Calculated properties

Compound; Symmetry; Method; Cell volume V (8 atoms) [Å³]
NiCu; I41/amd, tetragonal; EAM (force field); 90.71